Within HSE06, monoclinic K2Pa2USe6 (C2/m) is found to have a calculated bandgap E$_g$ for a single spin orientation of 3.28 eV.
Within HSE06, CoMn3N4 (I-42m) is found to have a calculated bandgap E$_g$ for a single spin orientation of 2.88 eV.
Cu$_6$FeSnS$_8$ (F$\bar{4}$3m, cubic) was studied in HSE06, where its calculated bandgap E$_g$ for a single spin orientation equals 1.76 eV.
CsCd(CO$_3$)$_2$ (C2/c, monoclinic) was studied in HSE06, where its calculated bandgap E$_g$ for a single spin orientation equals 6.28 eV.
Within HSE06, orthorhombic Ba2MnInTe5 (Cmc21) is found to have a calculated bandgap E$_g$ for a single spin orientation of 1.72 eV.
Ba6RhTe2I3 (C2/m) was studied in HSE06, where its calculated bandgap E$_g$ for a single spin orientation equals 1.65 eV.
LiAg$_4$Cl$_7$ (Cm, monoclinic) was studied in HSE06, where its calculated bandgap E$_g$ for a single spin orientation equals 3.86 eV.
Within HSE06, Rh$_2$Cm$_2$O$_7$ (Fd$\bar{3}$m, cubic) is found to have a calculated bandgap E$_g$ for a single spin orientation of 3.16 eV.
Rb$_2$AgPdF$_6$ (Fm$\bar{3}$m, cubic) was studied in HSE06, where its calculated bandgap E$_g$ for a single spin orientation equals 3.37 eV.
AcCmN$_2$ (R$\bar{3}$m, rhombohedral) was studied in HSE06, where its calculated bandgap E$_g$ for a single spin orientation equals 1.26 eV.
Within HSE06, Sr8Co8O23 (I4mm) is found to have a calculated bandgap E$_g$ for a single spin orientation of 0.96 eV.
Within HSE06, K2LiZn3F12 (R-3m) is found to have a calculated bandgap E$_g$ for a single spin orientation of 8.19 eV.
Cu$_3$MgNi$_4$O$_{12}$ (Im$\bar{3}$, cubic) was studied in HSE06, where its calculated bandgap E$_g$ for a single spin orientation equals 2.53 eV.
Within HSE06, Am$_5$S$_6$ (C2/m, monoclinic) is found to have a calculated bandgap E$_g$ for a single spin orientation of 3.58 eV.
CsCm$_2$F$_8$ (C2/m, monoclinic) was studied in HSE06, where its calculated bandgap E$_g$ for a single spin orientation equals 7.72 eV.
SrMn$_4$F$_{12}$ (Im$\bar{3}$m, cubic) was studied in HSE06, where its calculated bandgap E$_g$ for a single spin orientation equals 8.50 eV.
Within HSE06, Na$_2$CePa$_2$Se$_6$ (C2/m, monoclinic) is found to have a calculated bandgap E$_g$ for a single spin orientation of 3.09 eV.
CaIn(BO$_3$)$_2$ (R$\bar{3}$, rhombohedral) was studied in HSE06, where its calculated bandgap E$_g$ for a single spin orientation equals 6.38 eV.
Ag$_3$MoBr$_6$Cl$_2$ (C2/m, monoclinic) was studied in HSE06, where its calculated bandgap E$_g$ for a single spin orientation equals 1.63 eV.